DFT results

Formula & Space group & Method & Result \\
\hline
D024 Al3Dy & - & r2SCAN & conventional cell volume 305.0 Å³; number of formula units Z 4 \\
MnNiO6Sc2 & P21/c & PBE+U & cell volume V 204.0 Å³; number of formula units Z 2 \\
Al2As2InSb & P3m1 & MS2 & unit cell volume 160.1 Å³; number of atoms in the cell 6; volume per atom 26.68 Å³ \\
GeMn2Se5 & Pm & r²SCAN+rVV10 & volume of the unit cell (48 atoms) 1032 Å³; volume per atom 21.51 Å³ \\